MoPt2-type Pt2W / r²SCAN / mean energy of a set of vacancies: 1.89 eV
UIrGe in Pnma / r²SCAN / mean energy of a set of vacancies: 1.81 eV